Simulation summary

formula  space group  functional  result
tetragonal CuIrO4  I4_1md, tetragonal  DFT (r2SCAN)  elastic tensor component C11 416 GPa; elastic tensor component C12 44.4 GPa; elastic tensor component C13 164 GPa; elastic tensor component C33 402 GPa; elastic tensor component C44 94.9 GPa; elastic tensor component C66 24.4 GPa
tetragonal Y2ScAuC  P4/mmm, tetragonal  DFT (r2SCAN)  elastic tensor component C11 162 GPa; elastic tensor component C12 64.8 GPa; elastic tensor component C13 45.8 GPa; elastic tensor component C33 199 GPa; elastic tensor component C44 49.9 GPa; elastic tensor component C66 43.9 GPa
V2P  Pnma  DFT (r2SCAN)  elastic tensor component C11 346 GPa; elastic tensor component C12 174 GPa; elastic tensor component C13 143 GPa; elastic tensor component C22 315 GPa; elastic tensor component C23 141 GPa; elastic tensor component C33 396 GPa
Ba2In3Bi2  C2/m  r²SCAN+rVV10  elastic tensor component C11 45.4 GPa; elastic tensor component C12 25.2 GPa; elastic tensor component C13 9.9 GPa; elastic tensor component C22 46.2 GPa; elastic tensor component C23 19.6 GPa; elastic tensor component C33 77.0 GPa
monoclinic Zn2Te3O8  C2/c, monoclinic  DFT (r2SCAN)  elastic tensor component C44 17.8 GPa; elastic tensor component C55 35.2 GPa; elastic tensor component C66 13.2 GPa; elastic tensor component C15 3.2 GPa; elastic tensor component C25 9.2 GPa; elastic tensor component C35 4.4 GPa
monoclinic YVO3  C2/c, monoclinic  r²SCAN+U  elastic tensor component C44 85.6 GPa; elastic tensor component C55 75.6 GPa; elastic tensor component C66 54.7 GPa; elastic tensor component C15 12.1 GPa; elastic tensor component C25 6.7 GPa; elastic tensor component C35 38.7 GPa
monoclinic Cs2Ag2Ni(SCN)6·2H2O  P2_1/c, monoclinic  r²SCAN+rVV10  elastic tensor component C46 -0.5 GPa
orthorhombic La3AlC3  Pmma, orthorhombic  r²SCAN+rVV10  elastic tensor component C44 32.2 GPa; elastic tensor component C55 32.9 GPa; elastic tensor component C66 44.5 GPa